With r²SCAN, we obtain for orthorhombic LaZnIn₂ in Cmcm a unscreened plasma energy of free electrons of 3.49 eV, a least unscreened plasma energy over polarisations of 3.16 eV, a lowest plasmon of 11.83 eV, a plasmonic quality −ε1/ε2 at 633 nm of 0.11, a sunlight absorbed by an opaque piece of 38 % and a daylight through a 10 nm film of 18 %. With r²SCAN, we obtain for monoclinic Er₂OS₂ in P2₁/c (at 300 K) a lattice thermal conductivity of 3.8 W/(m K), an isotopically pure lattice thermal conductivity of 3.8 W/(m K), a lattice thermal conductivity in 100 nm grains of 2.5 W/(m K), a lattice thermal diffusivity of 1.9 mm²/s, an isochoric heat capacity of 1.97 MJ/(m³ K) and a heat capacity weighted anharmonic linewidth percent of frequency of 1.6. Calculations on C substituting for As (CAs) in chalcopyrite BeSnAs₂ in I4̄2d (in the growth that favours it most) with r²SCAN with HSE06 band edges yield a formation energy with Fermi level in mid gap of 2.21 eV. Calculations on a Rb interstitial (Rbᵢ) in cubic RbPaS₃ in Pm3̄m with r²SCAN+rVV10 with HSE06 band edges (remark: further charges may be stable) yield an emission width at 300 K (hole capture at charge 0) of 0.37 eV.